DFT results

Crystal; Symmetry; System; Theory; Density of states within about 0.2 eV of the Fermi energy [states/eV per atom]
NiRhNb; #38; (010) surface plane, 5.4 Å thick; DFT (PBEsol); 1.062
MoHfN; #129; (110) surface plane, 9.0 Å thick; r2SCAN+rVV10+SOC; 0.311